Computed values

MoGeSi (P4/nmm) was studied in rev-vdW-DF2, where its total spin moment equals 0.00 μB per formula unit.

antiperovskite InCo₃N was studied in BEEF-vdW, where its net moment equals 2.94 μB/formula unit.